Compound & Space group & Functional & V/N [Å³/atom] \\
\hline
Pt$_8$Mn & I4/mmm & DFT-r2SCAN & 15.1 \\